r²SCAN+rVV10 predicts that In4GeSb2Te (No. 121) has an energy above hull of 6 meV/atom, a cohesive energy of 3.05 eV/atom, a density of 5.60 g/cm³ and a formation energy with spin-orbit coupling of -0.205 eV/atom.